{"formula": "Al2GaSb3", "sg": "Imm2, orthorhombic", "xc": "r2SCAN", "unit cell volume [Å³]": 352.1, "number of formula units Z": 2}
{"formula": "PtZn4Co4", "sg": "Cm", "xc": "PET-OMat-S (machine-learned potential)", "unit cell volume (18 atoms) [Å³]": 229.1, "volume per atom [Å³]": 12.73}
{"formula": "rock-salt thorium nitride", "sg": "Fm-3m, cubic", "xc": "RPBE", "volume of the unit cell [Å³]": 140.4, "number of formula units Z": 4}
{"formula": "Y2TeS", "sg": "P6_3/mmc, hexagonal", "xc": "LDA", "cell volume [Å³]": 185.5, "number of formula units Z": 2}
{"formula": "Mg3Y2LuN3O3", "sg": "C2/m", "xc": "HISS", "volume of the unit cell [Å³]": 295.0, "number of atoms in the cell": 24}
{"formula": "zirconium titanate", "sg": "I-4m2, tetragonal", "xc": "PBEsol", "unit-cell volume (12 atoms) [Å³]": 152.9, "volume per atom [Å³]": 12.74}
{"formula": "BeV3N4", "sg": "P63mc", "xc": "r2SCAN", "volume of the unit cell (Z = 2) [Å³]": 133.3}
{"formula": "TaTi3Si8", "sg": "Cm, monoclinic", "xc": "r2SCAN", "conventional cell volume [Å³]": 343.3, "number of formula units Z": 2}